First-principles data

Task: estimate the r²SCAN+rVV10 result for Sr3CaBr6Cl2 [C2/m, #12].
Answer: Bader volume averaged over Sr sites 19.5 Å^3, Bader volume averaged over Ca sites 13.7 Å^3, Bader volume averaged over Br sites 43.2 Å^3 and Bader volume averaged over Cl sites 38.1 Å^3

Task: estimate the r²SCAN+rVV10 result for Rb2Y2ZrS6 (rubidium yttrium zirconium sulfide) [C2/m, #12].
Answer: Bader volume averaged over Rb sites 28.0 Å^3, Bader volume averaged over Y sites 14.3 Å^3, Bader volume averaged over Zr sites 12.6 Å^3 and Bader volume averaged over S sites 33.0 Å^3

Q: What does r²SCAN+rVV10 give for BaLaNiS3 (barium lanthanum nickel sulfide) [Cmcm, #63]?
A: The Bader volume averaged over Ba sites is 26.4 Å^3, the Bader volume averaged over La sites is 20.5 Å^3, the Bader volume averaged over Ni sites is 13.8 Å^3 and the Bader volume averaged over S sites is 28.7 Å^3.

Q: What does r²SCAN+U give for Bi2MnSnO6 (bismuth manganese tin oxide) [R3, #146]?
A: The Bader volume averaged over Bi sites is 18.8 Å^3, the Bader volume averaged over Mn sites is 10.2 Å^3, the Bader volume averaged over Sn sites is 10.3 Å^3 and the Bader volume averaged over O sites is 13.5 Å^3.

Q: What does r²SCAN+rVV10 give for C18H18BNO [P-1]?
A: The Bader volume averaged over C sites is 10.4 Å^3, the Bader volume averaged over H sites is 6.7 Å^3, the Bader volume averaged over B sites is 2.3 Å^3, the Bader volume averaged over O sites is 14.5 Å^3 and the Bader volume averaged over N sites is 11.9 Å^3.

Task: estimate the r2SCAN meta-GGA result for KTi2SbO6 [C2/c, #15].
Answer: Bader volume averaged over K sites 18.5 Å^3, Bader volume averaged over Ti sites 8.6 Å^3, Bader volume averaged over Sb sites 21.9 Å^3 and Bader volume averaged over O sites 17.8 Å^3

Task: estimate the r2SCAN meta-GGA result for CoPdSe4 [P21/c].
Answer: Bader volume averaged over Co sites 11.6 Å^3, Bader volume averaged over Pd sites 16.6 Å^3 and Bader volume averaged over Se sites 21.1 Å^3

Task: estimate the r2SCAN meta-GGA result for intermetallic Cr3Al8 [C2/m, #12].
Answer: Bader volume averaged over Cr sites 15.6 Å^3 and Bader volume averaged over Al sites 14.5 Å^3